DFT results

Compound  Symmetry  System  Functional  Remark  Result
orthorhombic intermetallic LaCoAl<sub>4</sub>  #51  -  r2SCAN  -  bulk modulus 90 GPa
amorphous Cu–Si–P (58 at.% Cu, 28 at.% Si and 14 at.% P)  -  -  r2SCAN  a learned potential made the glass  density 5.80 g/cm³
monoclinic Ba(N<sub>3</sub>)Cl  #11  hole transport  HSE06 + SOC  The holes are so heavy that they may hop rather than move in bands, which the calculation assumes  Seebeck coefficient at 900 K (doping 1e+18 per cm³) 855 μV/K; Seebeck coefficient at 900 K (doping 1e+19 per cm³) 656 μV/K; Seebeck coefficient at 900 K (doping 1e+20 per cm³) 458 μV/K; Seebeck coefficient at 900 K (doping 1e+21 per cm³) 258 μV/K
baddeleyite-type HfO<sub>2</sub>  -  Ti<sub>Hf</sub>–V<sub>Hf</sub> center  PBE0  the host may rearrange around Ti_Hf–v_Hf(-2); Ti_Hf–v_Hf can rearrange into a lower defect; the host may rearrange around v_Hf(-2)  binding energy (positive if they attract) (Ti_Hf(0) + v_Hf(-2) → Ti_Hf–v_Hf(-2)) 0.63 eV
BaLaCuSe2S  Cmcm  electrons  r2SCAN + SOC  -  Seebeck coefficient at 300 K (doping 1e+18 per cm³) -433 μV/K; Seebeck coefficient at 300 K (doping 1e+19 per cm³) -240 μV/K; Seebeck coefficient at 300 K (doping 1e+20 per cm³) -84 μV/K
Bi2Cu2O2TeS  P4mm  holes  HSE06 + SOC  -  highest power factor over relaxation time (300 K) 26 ×10¹⁰ W/(m K² s); highest power factor over relaxation time (600 K) 52 ×10¹⁰ W/(m K² s); highest power factor over relaxation time (900 K) 70 ×10¹⁰ W/(m K² s)
monoclinic zinc plutonium bromide (Zn<sub>2</sub>PuBr<sub>8</sub>)  #12  -  r2SCAN+rVV10  -  theoretical least direct gap 0.26 eV; theoretical band gap with spin-orbit coupling 0.39 eV
Zr2W3Re  R-3m  (02-21) surface  LDA  -  surface energy 3.28 J/m²
hexagonal titanium copper silicide (Ti<sub>2</sub>Cu<sub>3</sub>Si)  #194  -  r2SCAN  -  mean Bader basin volume (Ti) 11.2 Å³; mean Bader basin volume (Cu) 13.7 Å³; mean Bader basin volume (Si) 15.9 Å³
orthorhombic intermetallic LaPt<sub>10</sub>Bi  #47  -  r2SCAN  -  formation energy -0.41 eV per atom
orthorhombic nickel rhodium arsenide (NiRh<sub>3</sub>As<sub>2</sub>)  #72  -  r2SCAN  -  field gradient Vzz (Ni) 1.78 ×10²¹ V/m²; field gradient's asymmetry (Ni) 0.65; quadrupole coupling size (Ni) 6.96 MHz; highest NQR line (Ni) 3.71 MHz; field gradient Vzz (As) -7.43 ×10²¹ V/m²; field gradient's asymmetry (As) 0.28
hexagonal lithium barium phosphide (LiBaP)  #194  -  r2SCAN+rVV10  -  gap slope with pressure -36.3 meV/GPa; theoretical gap slope with log volume 1.57 eV; theoretical least direct gap slope with log volume 0.94 eV; hydrostatic bulk modulus 43.2 GPa